Formula & Symmetry & Theory & Remark & Result \\
\hline
tetragonal Ag$_2$InGaS$_4$ & I-4 & r2SCAN & signs depend on the cell's orientation & electro-optical coefficient r41 -3.28 pm/V; electro-optical coefficient r63 -3.18 pm/V; electro-optical coefficient r51 1.15 pm/V; electro-optical coefficient r13 1.05 pm/V \\
rhombohedral BiZn$_2$ScO$_6$ & R3 & r2SCAN & signs depend on the cell's orientation & electro-optical coefficient r13 5.64 pm/V; electro-optical coefficient r51 3.25 pm/V; electro-optical coefficient r22 0.77 pm/V; electro-optical coefficient r41 -0.39 pm/V; electro-optical coefficient r11 -0.28 pm/V; electro-optical coefficient r33 -0.10 pm/V \\
hexagonal Na$_6$WP$_4$ & P6$_3$mc & r2SCAN & signs depend on the cell's orientation & electro-optical coefficient r33 -6.87 pm/V; electro-optical coefficient r13 -1.38 pm/V; electro-optical coefficient r51 -0.41 pm/V \\
cubic HgCd$_3$S$_4$ & P-43m & r²SCAN and r²SCAN+rVV10 & signs depend on the cell's orientation & electro-optical coefficient r41 -5.85 pm/V \\
tetragonal AgAl$_3$As$_2$Se$_2$ & P-4m2 & r2SCAN & signs depend on the cell's orientation & electro-optical coefficient r51 -1.28 pm/V; electro-optical coefficient r13 -0.86 pm/V \\
orthorhombic NbO(PO$_4$) (niobium oxyphosphate) & Pna2$_1$ & r2SCAN & signs depend on the cell's orientation & electro-optical coefficient r23 2.85 pm/V; electro-optical coefficient r33 -0.62 pm/V; electro-optical coefficient r42 0.42 pm/V; electro-optical coefficient r51 0.21 pm/V; electro-optical coefficient r13 0.15 pm/V \\
FeTa2S6 & Cm & r²SCAN and r²SCAN+rVV10 & signs depend on the cell's orientation & electro-optical coefficient r21 -1.81 pm/V; electro-optical coefficient r62 -1.81 pm/V; electro-optical coefficient r11 1.79 pm/V; electro-optical coefficient r31 0.75 pm/V; electro-optical coefficient r33 -0.62 pm/V; electro-optical coefficient r53 0.29 pm/V \\
IrAsS & Pca21 & r2SCAN & signs depend on the cell's orientation & electro-optical coefficient r33 0.26 pm/V; electro-optical coefficient r23 0.16 pm/V; electro-optical coefficient r42 0.10 pm/V; electro-optical coefficient r13 0.03 pm/V; electro-optical coefficient r51 0.01 pm/V \\